DFT results

r2SCAN with spin–orbit coupling predicts that holes in Hg2(H4TeO6)(H6TeO6)·2H2O (P-1) has a 600 K Seebeck coefficient when doped to 1e+18 carriers per cubic centimeter of 720 uV/K, a 600 K Seebeck coefficient when doped to 1e+19 carriers per cubic centimeter of 521 uV/K, a 600 K Seebeck coefficient when doped to 1e+20 carriers per cubic centimeter of 324 uV/K and a 600 K Seebeck coefficient when doped to 1e+21 carriers per cubic centimeter of 131 uV/K. HSE06 with spin–orbit coupling gives electrons in the conduction band of AgHgVO4 (C2, no. 5) a 600 K Seebeck coefficient when doped to 1e+18 carriers per cubic centimeter of -634 uV/K, a 600 K Seebeck coefficient when doped to 1e+19 carriers per cubic centimeter of -437 uV/K, a 600 K Seebeck coefficient when doped to 1e+20 carriers per cubic centimeter of -246 uV/K and a 600 K Seebeck coefficient when doped to 1e+21 carriers per cubic centimeter of -99 uV/K. r2SCAN with spin–orbit coupling predicts that electrons in the conduction band of Ca2As (I4/mmm, no. 139) (remark: The undoped crystal's own electrons and holes change the coefficient by 10 μV/K or more up to 10²⁰ per cm³ at 300 K, up to 10²⁰ at 600 K and up to 10²¹ at 900 K, and the second set's often at heavier doping and lower temperature too. Those values hang on the overlap, and on giving electrons and holes the same relaxation time. r2SCAN can close a real gap. HSE06 gives these bands a gap of 0.39 eV) has a 600 K Seebeck coefficient when doped to 1e+18 carriers per cubic centimeter of -25 uV/K, a 600 K Seebeck coefficient when doped to 1e+19 carriers per cubic centimeter of -26 uV/K, a 600 K Seebeck coefficient when doped to 1e+20 carriers per cubic centimeter of -38 uV/K and a 600 K Seebeck coefficient when doped to 1e+21 carriers per cubic centimeter of -49 uV/K. r2SCAN with spin–orbit coupling predicts that electrons in the conduction band of Bi2Sn3Te2S4 (R-3m, no. 166) (remark: The undoped crystal's own electrons and holes change the coefficient by 10 μV/K or more up to 10¹⁹ per cm³ at 300 K, up to 10¹⁹ at 600 K and up to 10²⁰ at 900 K, and the second set's often at heavier doping and lower temperature too. Those values, of which some even have their sign reversed, hang on the gap, and on giving electrons and holes the same relaxation time. r2SCAN usually makes a gap too narrow. HSE06 gives these bands a gap of 0.12 eV) has a 600 K Seebeck coefficient when doped to 1e+18 carriers per cubic centimeter of 42 uV/K and a 600 K Seebeck coefficient when doped to 1e+20 carriers per cubic centimeter of -95 uV/K.